Calculated properties

crystal	space group	theory	remark	enthalpy of formation [eV/atom]
Mg₅ZnTe₃Se₃	No. 146	AM05	-	-0.91
GaSbI	Pnna	HSE06+D3	-	-0.24
AgScSi2O6	C2/c	r²SCAN	-	-2.82
Yb₂Ni₁₂P₇	No. 174	PBE0	-	-0.71
MgCu₂F₆	No. 162	GGA-PBEsol	-	-2.06
Ga₅N₂As₂Sb	No. 160	LDA	doubtful: it includes the strain energy of another functional's geometry	-0.06
Sn2Si2O7	P-1	r²SCAN	-	-2.32
NiAl₃Ge₃	No. 164	r²SCAN	-	-0.19